PBEsol gives AlIn₃Sb₄ (Pc, #7) a formation energy of -0.1 eV atom⁻¹.

r2SCAN+rVV10 gives RbTl(SeH)2 (I4/m) a formation energy of -0.5 eV atom⁻¹.